Calculated properties

Crystal  Symmetry  Functional  Result
hexagonal SmRh6Ge4  P-6m2  r2SCAN meta-GGA  unscreened Drude ħω_p 3.14 eV; lowest principal unscreened plasma frequency 2.91 eV; energy of the lowest-lying plasmon 18.89 eV; solar absorptance α_s (opaque) 45 %; luminous transmittance of a 10 nm thick film 23 %; spectral width of the indefinite-permittivity range 0.00 eV
triclinic C20H18Br4Cl2I2N2O2  P-1  r2SCAN+rVV10  CBM effective mass 7.30 m0